Calculated properties

Co1 Fe2 Si1 (Fm-3m, cubic) by DFT (PBEsol) => magnetic moment 4.25 μB/formula unit
(C2H6)(CH4)(HCl)2(PBrF2) (P-1, triclinic) by r²SCAN+rVV10 => total spin moment per formula unit 0.00 μB
Bi2 Li3 Tb1 (P-3m1, trigonal) by r2SCAN meta-GGA (remark: 4f moments left out) => net moment per formula unit 0.00 μB
Ga2 H2 Te9 Zn7 (Amm2, orthorhombic) by r2SCAN meta-GGA => total spin moment per formula unit 0.00 μB
As2 Li1 Na5 (P-6m2, hexagonal) by DFT (PBE) => net magnetic moment 0.00 μB/formula unit
Co1 Mn1 Ni1 Si1 (F-43m, cubic) by rVV10 => net moment 4.57 μB/formula unit
Hf1 Pd1 Sc2 (P4/mmm, tetragonal) by r2SCAN meta-GGA => magnetic moment per formula unit 0.00 μB
Ti6Co7 (R-3m) by r2SCAN meta-GGA => net moment per formula unit 5.91 μB
B1 Co3 La1 Si1 (P6/mmm, hexagonal) by r2SCAN meta-GGA => magnetic moment 0.00 μB/formula unit
Na2 Pd1 S2 (Cmc21, orthorhombic) by HSE06 hybrid DFT => magnetic moment 0.00 μB per formula unit
B4 Mo1 Ru1 Y2 (Pmn21, orthorhombic) by DFT (PBE) => total magnetic moment per formula unit 0.00 μB
Ir1 Li2 Na3 O6 (C2/m, monoclinic) by r2SCAN meta-GGA => total spin moment 2.00 μB per formula unit
BeGaAsTe (I212121) by r²SCAN+rVV10 => total spin moment 0.00 μB/formula unit
Fe2Cr3O12 (P21/c) by r2SCAN meta-GGA => total spin moment 0.00 μB/formula unit
lanthanum orthoferrite (Pm-3m, cubic) by RPBE (remark: another spin order may be lower) => magnetic moment 2.72 μB per formula unit
Fe1 Ru1 Zn6 (Cmcm, orthorhombic) by GAM (remark: not the ground state) => total spin moment 2.17 μB per formula unit
B15 K1 N18 (Pm, monoclinic) by r²SCAN+rVV10 => total magnetic moment 0.00 μB/formula unit
Al1 Ba2 Mg1 Si2 (Ibam, orthorhombic) by r2SCAN meta-GGA => magnetic moment per formula unit 0.67 μB
Ga1 Hf1 Sb1 (Fdd2, orthorhombic) by r²SCAN+rVV10 => magnetic moment per formula unit 0.00 μB
copper aluminate spinel by DFT (PBE) => total spin moment 1.00 μB per formula unit
Ac1 Ni1 Si1 (P4/nmm, tetragonal) by r²SCAN+rVV10 => magnetic moment per formula unit 0.00 μB
Cu7 F48 Sb8 Tl1 (Fm-3m, cubic) by r2SCAN meta-GGA => magnetic moment 0.00 μB per formula unit
Ba2 O4 Th1 (Pbam, orthorhombic) by DFT (PBEsol) => magnetic moment per formula unit 0.00 μB
Pt2O3 (Cccm) by r2SCAN meta-GGA => total spin moment 0.14 μB per formula unit